crystal & symmetry & functional & mean atomic volume [A^3/atom] \\
\hline
W2Mo2Te7Se & Pm & rev-vdW-DF2 & 26 \\
PdGa2O5 & C2/c & r²SCAN & 11 \\